1. C2/m Pt3Si(110) on P63/mmc MoTe2(0001): r²SCAN+rVV10 (remark: this method failed a lab check: work of separation) W_sep 1.05 J/m²
2. NiO₂ (nickel dioxide), nanosheet, two layers, parallel, O over Ni: rVV10 ionization energy 8.2 eV
3. ZrGeO4 (I41/a), -1.5% biaxial strain in the (001) plane, other dimensions held: TM (remark: doubtful) direction-averaged hole mass mh (harmonic mean) 1.438 m_0
4. tetragonal TaRhAl₂ (P4/mmm), hafnium at the tantalum position, 1 in 8: HSE06 electronic density of states near the Fermi level (within about 0.4 eV) 0.237 states/eV per atom
5. pyrite-type iron diselenide, iron vacancy: r²SCAN with HSE06 band edges (remark: further charges may be stable) charge-state transition level (4+/3+) referenced to the VBM 0.80 eV, charge-state transition level (4+/3+) under the CBM 0.79 eV, charge-state transition level (3+/2+) referenced to the VBM 1.05 eV, charge-state transition level (3+/2+) under the CBM 0.54 eV, charge-state transition level (2+/+) referenced to the VBM 1.17 eV, charge-state transition level (2+/+) under the CBM 0.41 eV
6. Nb6PtC4 (Cmcm): r²SCAN imaginary dielectric function ε2 (interband only) at 0.5 eV 87, imaginary dielectric function ε2 (interband only) at 0.75 eV 57, imaginary dielectric function ε2 (interband only) at 1 eV 45, imaginary dielectric function ε2 (interband only) at 1.25 eV 36, imaginary dielectric function ε2 (interband only) at 1.5 eV 28, imaginary dielectric function ε2 (interband only) at 2 eV 20
7. Na2Ca2N (P-3m1), (01-14) surface: r²SCAN+rVV10 vacuum work function 2.8 eV
8. orthorhombic AgAlSSe (I2₁2₁2₁): optB88-vdW direction-averaged hole mass mh (harmonic mean) 1.069 m_0
9. cubic HfVW₂ (F4̄3m), on the lattice of NbVW2: r²SCAN electron-phonon coupling strength λ 0.597, mean free path le of conduction electrons at room temperature 4.592 nm
10. InGeS3 (C2/m): r²SCAN+D3(BJ) formation enthalpy -0.5 eV per atom
11. tetragonal Pb₂ZrTiO₆(110) [perovskite (100)] with a cubic ZnSe(100) overlayer: r²SCAN+rVV10 W_sep 1.10 J/m², minimum distance across the interface d_min 1.93 angstrom, interfacial dipole shift 0.782 eV
12. tetragonal BaFeF₆ (I4/mmm): HSE06 calculated minimum vertical gap between the valence and conduction bands 1.99 eV
13. rhombohedral Ba₃Sc₂O₆ (R3̄c): HSE06 calculated energy band gap 4.8 eV
14. tetragonal Ba₂Ag₃ZnSn₄ (P4̄m2): r²SCAN volume per atom 27 Å3/atom
15. tetragonal GdCuGa₃ (I4mm): r²SCAN Gd 5d contribution to N(EF) in states per eV per Gd atom 0.45, Gd 4f contribution to N(EF) in states per eV per Gd atom 0.041, Cu 3d contribution to N(EF) in states per eV per Cu atom 0.069, Ga 4s contribution to N(EF) in states per eV per Ga atom 0.026, Ga 4p contribution to N(EF) in states per eV per Ga atom 0.19
16. orthorhombic TaGe (Immm): BLYP electronic density of states near the Fermi level (within about 0.2 eV) 0.239 states/eV per atom, mean Fermi speed 3.907 10⁵ m/s